| formula | symmetry | theory | result |
|---|---|---|---|
| lead scandium zirconium nitride Pb2Sc5Zr2N6 | P63/mmc, No. 194 | r2SCAN+rVV10 | unit cell volume (Z = 2) 426.3 Å³ |
| Cu2InAlS4 | I-42m | HSE06 | unit cell volume 319.9 Å³; number of atoms in the cell 16 |
| titanium nickel germanide Ti4NiGe3 | I4/mcm, No. 140 | PBEsol | unit cell volume 469.0 Å³; number of atoms in the cell 32; volume per atom 14.66 Å³ |
| rubidium thallium sulfide RbTl5S3 | Cm, No. 8 | r2SCAN+rVV10 | unit-cell volume 546.8 Å³; number of atoms in the cell 18 |
| strontium calcium gold phosphide SrCaAuP | F-43m, No. 216 | N12 | volume of the conventional unit cell (16 atoms) 379.7 Å³; volume per atom 23.73 Å³ |
| Au2SbAsS4 | P1 | PBEsol | conventional cell volume 194.4 Å³; number of formula units Z 1; volume per atom 24.30 Å³ |
| Zn2GeSiN4 | Pc | PET-OMat-S (machine-learned potential) | unit cell volume 178.3 Å³; number of formula units Z 2 |
| CaGd2OS3 | Pnma | PBE+U | conventional cell volume (28 atoms) 600.3 Å³ |
| titanium platinum silicide TiPtSi | Pnma, No. 62 | PBEsol | unit-cell volume 174.5 Å³; number of formula units Z 4 |
| hexagonal lutetium(III) oxide | - | PW91 | unit-cell volume (Z = 1) 65.22 Å³ |
| indium gallium oxide InGaO3 | Cm, No. 8 | PET-OMAD-S+D3(BJ) (machine-learned potential) | volume of the conventional unit cell 235.4 Å³; number of formula units Z 4 |
| iron gallium nitride FeGaN2 | I-42d, No. 122 | r2SCAN+rVV10 | unit cell volume 179.8 Å³; number of atoms in the cell 16; volume per atom 11.24 Å³ |